Simulation summary

Within r2SCAN+rVV10, BaNb₇O₉(001) on top of hexagonal C(0001) is found to have a work of separation of 0.73 J/m2, a shortest interatomic distance across the interface of 3.18 Å and a contact potential across the interface of -3.12 eV. CaV6Tc4O24 (R-3) was studied in HSE06 hybrid DFT, where its calculated electronic band gap equals 2.68 eV. BaNd2PtO5 (P4/mbm) (at 600 K) was studied in r2SCAN meta-GGA, where its lattice thermal conductivity (κl) along [100] equals 1.6 W/(m K), its LTC along the b-axis equals 1.6 W/(m K) and its lattice thermal conductivity κl in the c direction equals 2.0 W/(m K). Within r2SCAN meta-GGA, tetragonal MoNb₄ (#87) is found to have a lowest zone-centre optic mode frequency (negative when imaginary) of 161.8 1/cm. A (100)-oriented surface of monoclinic Al₂InPd₈ (#12) (6.4 Å thick film) was studied in HSE06 hybrid DFT, where its density of states N(E) averaged over approximately EF ± 0.2 eV equals 0.328 states/eV per atom. Within DFT (PBEsol), the (001) surface of Ca2BiF (P21/c) (13.8 Å film) is found to have a valence band maximum below the vacuum level of 3.39 eV. Within r2SCAN meta-GGA, rhombohedral AuPt₂Mg₄ (#166) (remark: metallic, and in good metals electrons carry most of the heat) is found to have a B/G of 2.51, a longitudinal acoustic velocity of 3.97 km s⁻¹, a shear-wave speed cs of 2.03 km s⁻¹, an average elastic wave velocity vm of 2.27 km s⁻¹, a characteristic Debye temperature Θ of 259 K and a κL,min of 0.65 W/(m K). monoclinic Mo₂YCsO₈ (#13) was studied in r2SCAN meta-GGA, where its ΔE_hull equals 0.0 meV/atom, its cohesive energy equals 5.88 eV per atom and its mass per unit volume equals 4.63 g/cc. Within r2SCAN with spin–orbit coupling, conduction-band electrons in monoclinic SnGaF₅ (#15) is found to have a maximum power factor per unit relaxation time (PF/τ) at 300 K of 9.0 ×10¹⁰ W/(m K² s), a maximum power factor per unit relaxation time (PF/τ) at 600 K of 27 ×10¹⁰ W/(m K² s) and a maximum power factor per unit relaxation time (PF/τ) at 900 K of 49 ×10¹⁰ W/(m K² s). Within r2SCAN meta-GGA, monoclinic Pt₂RhW₂ (#12) is found to have a tungsten 5d density of states at the Fermi energy per eV per tungsten atom of 0.81, a rhodium 4d density of states at the Fermi energy per eV per rhodium atom of 0.83 and a platinum 5d density of states at the Fermi energy per eV per platinum atom of 0.33. Within r2SCAN with HSE06 band edges, Ta incorporated on the Hf sublattice in antipolar orthorhombic HfO₂ is found to have an E(+/0) - E_VBM of 4.66 eV, an E_CBM - E(+/0) of 1.31 eV and an E(0/−) - E_VBM of 5.05 eV. tetragonal NiPt₂CoFe₂ (#99) was studied in HSE06 hybrid DFT (remark: doubtful: the cell isn't fully relaxed), where its volume per atom equals 13.4 Å³ per atom. Within r2SCAN meta-GGA, hexagonal AuCuPdMg₃Y₃ (#174) is found to have an Y 4d PDOS per atom integrated over occupied states of 2.3, an occupied Y 4d band centre relative to EF of -1.87 eV, a Pd 4d PDOS per atom integrated over occupied states of 9.4, an occupied Pd 4d band centre relative to EF of -3.45 eV, a Cu 3d PDOS per atom integrated over occupied states of 9.8 and an occupied Cu 3d band centre relative to EF of -3.14 eV. Within r2SCAN meta-GGA, cubic TlHgSc₂ (#225) is found to have a Tl 6p PDOS per atom integrated over occupied states of 3.0 and an occupied Tl 6p band centre relative to EF of -2.32 eV. Within r2SCAN meta-GGA, Ag2Cr3NbS8 (P2221) is found to have a total magnetic moment per atom of 0.00 μ_B/atom. Electrons in AgInS2 (R-3m) was studied in r2SCAN with spin–orbit coupling (remark: The undoped crystal's own electrons and holes change the coefficient by 10 μV/K or more up to 10¹⁹ per cm³ at 600 K and up to 10²⁰ at 900 K, and the second set's often at heavier doping and lower temperature too. Those values hang on the gap, and on giving electrons and holes the same relaxation time. r2SCAN usually makes a gap too narrow. HSE06 gives these bands a gap of 0.90 eV), where its thermopower at 900 K for a doping level of 1e+18 cm⁻³ equals -14 uV/K, its thermopower at 900 K for a doping level of 1e+19 cm⁻³ equals -64 uV/K, its thermopower at 900 K for a doping level of 1e+20 cm⁻³ equals -185 uV/K and its thermopower at 900 K for a doping level of 1e+21 cm⁻³ equals -62 uV/K.